At the DFT-r2SCAN level, monoclinic MnAl2VSe5 (space group Pm) shows a shear modulus of 16 GPa and a Young's modulus (Y) of 41 GPa.
According to DFT-HSE06, triclinic CuS2O6F2 (space group P-1) has a largest magnitude of the magnetisation integrated over one Cu-centred atomic sphere of 0.82 Bohr magnetons.
At the DFT-HSE06 level, orthorhombic Ce2NSBr2 (space group Pmc21) shows a calculated minimum direct band gap of 1.97 eV.
At the DFT-HSE06 level, rhombohedral ordered CdSe0.6Te0.4 (space group R3m) (-1.5% strain applied along the [0001] axis) shows a lattice parameter along the a axis of 4.482 Å, a unit cell dimension c of 53.88 Å, a volumetric mass density of 5.601 g cm⁻³, a mean nearest-neighbor separation of 2.686 Å, a smallest first-neighbour distance of selenium of 2.644 Å and a longest Se–neighbour distance in the first coordination sphere of 2.700 Å.
According to DFT-r2SCAN, hexagonal Cs3B6H12S4Br (space group P63mc) (remark: signs depend on the cell's orientation) has an electronic contribution to the electro-optic coefficient r33 of -0.23 pm/V, an electronic contribution to the electro-optic coefficient r13 of 0.00 pm/V and an electronic contribution to the electro-optic coefficient r51 of 0.00 pm/V.
According to DFT-r2SCAN, orthorhombic SrAg2Al10 (space group Fmmm) has an ε′(633 nm) of -25 and an Im(ε) at 633 nm of 30.
At the HSE06 with spin–orbit coupling level, tetragonal InBi (space group P4/nmm) shows a Seebeck coefficient along a at zero doping and T = 300 K of 36 μV K⁻¹, a Seebeck coefficient along a at zero doping and T = 600 K of 43 μV K⁻¹, a Seebeck coefficient along a at zero doping and T = 900 K of 40 μV K⁻¹, a Seebeck coefficient Sc of the undoped material at 300 K of 35 μV K⁻¹, a Seebeck coefficient Sc of the undoped material at 600 K of 50 μV K⁻¹ and a Seebeck coefficient Sc of the undoped material at 900 K of 53 μV K⁻¹.
At the DFT-r2SCAN level, PtAgZn2 (space group Pmmm) shows a PDOS(EF) of platinum 5d orbitals per eV per atom of Pt of 0.21, a PDOS(EF) of silver 4d orbitals per eV per atom of Ag of 0.048 and a PDOS(EF) of zinc 3d orbitals per eV per atom of Zn of 0.007.